First-principles data

Q: What does r2SCAN give for tetragonal BaAu2GaGe (I-4m2) (ε_biax = -2.25% in the (110) plane, all other strains zero)?
A: The lowest optical phonon at the zone centre (negative if imaginary) is 57.24 cm⁻¹.

Q: What does r²SCANh give for Lu2MgTaO5N (P21)?
A: The theoretical least direct gap is 4.69 eV, the theoretical band gap with spin-orbit coupling is 4.55 eV, the density is 9.36 g/cm³ and the energy above competing phases is 65 meV/atom.

Task: estimate the r2SCAN result for CaIr2O6 (Pnma).
Answer: mean on site force constant (Ca) 122 N/m, mean on site force constant (Ir) 549 N/m and mean on site force constant (O) 205 N/m

Q: What does HSE06+SOC give for electron carriers in monoclinic Ba3Ag2S4 (C2/m)?
A: The highest power factor over relaxation time (with a coefficient of at least 100 microvolt per K, 300 K) is 5.1 ×10¹⁰ W/(m K² s).

Task: estimate the r²SCAN+rVV10 with HSE06 band edges result for P212121 GeF2(101) on R-3c Al2O3(01-12).
Answer: valence offset (film less substrate) 0.349 eV and conduction offset (film less substrate) -2.71 eV

Q: What does r2SCAN give for Ba2NpF8 (C2/m)?
A: The magnetic moment is 0.3 μB per atom.

Q: What does r2SCAN give for YGaSi (Imma)?
A: The volume is 20 Å³ per atom.

Q: What does HSE06 give for KYbSiS4 (P21)?
A: The theoretical band gap is 2.0 eV.
Measurements on KYbSiS4 (monoclinic) find a band gap of 2.34 eV (single crystal).